{"compound": "Ba₈AuN₂", "space_group": "C2/c", "method": "r2SCAN+rVV10", "cohesive energy [eV per atom]": 3.27, "mass density [g/cm³]": 3.98, "DFT+SOC formation energy [eV per atom]": -0.433}